Computed values

formula & symmetry & functional & remark & result \\
\hline
AlBaGe$_2$Zn & I$\bar{4}$m2 & r²SCAN & - & V$_{zz}$(Ge) 4.81 ×10²¹ V/m²; asymmetry parameter η of the Ge EFG tensor 0.29; magnitude of C$_Q$(Ge) 22.8 MHz; Ge NQR frequency ν$_{NQR}$ (highest line) 3.78 MHz \\
In$_8$MgPd$_6$ & R$\bar{3}$ & r²SCAN & metallic, and in good metals electrons carry most of the heat & bulk-to-shear modulus ratio 2.37; P-wave velocity V$_P$ 4.26 km/s; shear wave velocity 2.21 km/s; average sound velocity 2.48 km/s; θ$_{Debye}$ 273 K; minimum phonon thermal conductivity 0.66 W/mK \\